Computed values

Formula	Space group	System	Functional	Remark	Energy of cleavage [J/m^2]
Sn2WCrS8	Pmm2	sheet, 1 layer	rev-vdW-DF2	-	0.79
monoclinic SSeW	Pm, No. 6	atomically thin sheet, 3 layers	SevenNet-l3i5+D3(BJ) (machine-learned potential)	-	0.57
monoclinic BiSbTe3	C2/m, No. 12	atomically thin sheet, 2 layers	PBE+D3(BJ)	-	0.46
orthorhombic Al2ClP	Pmn2_1, No. 31	atomically thin sheet, 1 layer	PBE+D3(BJ)	-	0.15
YCI	C2/m	sheet, 2 layers	optB88-vdW	-	0.33
monoclinic HfS5SeZr	Pm, No. 6	atomically thin sheet, 2 layers	SevenNet-l3i5+D3(BJ) (machine-learned potential)	-	0.35
monoclinic Cl6Mg2Zn	C2/m, No. 12	atomically thin sheet, 2 layers	PBE+D3(BJ)	-	0.21
hexagonal STeW	P6_3mc, No. 186	atomically thin sheet, 3 layers	PET-MAD-S 1.6+D3(BJ) (machine-learned potential)	-	0.51
3R-MoSe2	R3m	sheet, 3 layers	PBE+D3(BJ)	-	0.58
trigonal Ge3SSeTe	P3m1, No. 156	atomically thin sheet, 2 layers	rev-vdW-DF2	-	1.15
α-GeSe	Pnma	sheet, 1 layer	rev-vdW-DF2	doubtful	0.46
monoclinic Cl2N2TiZr	P2/m, No. 10	atomically thin sheet, 2 layers	PBE+D3(BJ)	-	0.30
HfSeTe	P3m1	sheet, 3 layers	PBE+D3(BJ)	-	0.48
tetragonal cadmium chloride	P-4m2, No. 115	atomically thin sheet, 1 layer	PBEsol+D3(BJ)	-	0.36
beta-GaSe	P63/mmc	sheet, 2 layers	r2SCAN+D3(BJ)	-	0.26
rhombohedral GeSb2SeTe3	R3m, No. 160	atomically thin sheet, 2 layers	LDA	-	0.33
BAs	P63/mmc	sheet, 3 layers	rVV10	-	0.38
monoclinic MoNbS4	C2/m, No. 12	atomically thin sheet, 1 layer	vdW-DF-C09	-	0.57
monoclinic MoS3Se3W2	Cm, No. 8	atomically thin sheet, 2 layers	vdW-DF2	-	0.31
rhombohedral GaSeTeTl	R3m, No. 160	atomically thin sheet, 2 layers	PBE+D3	doubtful: it includes the strain energy of another functional's geometry	0.31
HfSnSe2Te2	Pm	sheet, 2 layers	rev-vdW-DF2	-	0.30
orthorhombic antimony selenide	Pnma, No. 62	atomically thin sheet, 1 layer	PET-MAD-S 1.6+D3(BJ) (machine-learned potential)	-	0.45
Sn2MgO3	Cmme	sheet, 1 layer	rev-vdW-DF2	-	0.25
tetragonal tin(IV) fluoride	I4/mmm, No. 139	atomically thin sheet, 3 layers	PBE+D3(BJ)	-	0.31